DFT results

compound; symmetry; system; functional; result
Fe3Co3Si2; R3m; -; r2SCAN; "plasma energy 5.12 eV; v_F,rms 7.76 ×10⁵ m/s; bulk resistivity × electron mean free path 15.1 ×10⁻¹⁶ Ω m²; minimum unscreened plasma frequency 4.64 eV; ω_p,max 5.34 eV; ρλ product along the best axis 13.9 ×10⁻¹⁶ Ω m²"
Ac2AuO2; I4/mmm; -; r2SCAN; "interband contribution to ε_2 at 3 eV 0.75; interband contribution to ε_2 at 5 eV 5.3"
X2-Y2SiO5; -; electron carriers; r2SCAN with spin–orbit coupling; "thermoelectric power (TEP) at 900 K with doping of 1e+18 per cubic centimetre -581 uV/K; thermoelectric power (TEP) at 900 K with doping of 1e+19 per cubic centimetre -384 uV/K; thermoelectric power (TEP) at 900 K with doping of 1e+20 per cubic centimetre -197 uV/K; thermoelectric power (TEP) at 900 K with doping of 1e+21 per cubic centimetre -69 uV/K"
CaSc4Sb5; Immm; -; r2SCAN+rVV10; "zz component of the Ca electric-field-gradient tensor in its principal axis system -1.50 ×10²¹ V/m²; asymmetry parameter of the electric field gradient at Ca 0.04; Ca quadrupolar coupling magnitude 1.48 MHz; highest zero-field quadrupole resonance frequency of the Ca nuclei 0.316 MHz"
Y2Sc3Rh2; C2/m; -; r2SCAN; heat of formation -0.60 eV per atom
Zr3SbN; Cmcm; -; r2SCAN; "ħω_p (intraband, unscreened) 2.83 eV; smallest principal Drude plasma energy ħω_p 2.16 eV; lowest-energy plasmon 17.67 eV; −ε_1/ε_2 at 633 nm 0.14; solar-weighted absorptance of an optically thick sample 45 %; daylight transmission at 10 nm thickness 28 %"
Li2RhO2F; P-3m1; -; SOGGA11; calculated lowest direct band-gap energy E_dir 1.797 eV
TaFeGe; Pnma; (010) surface, 5.7 Å film; MACE-MPA-0 (machine-learned potential); surface energy γ 2.26 J m-2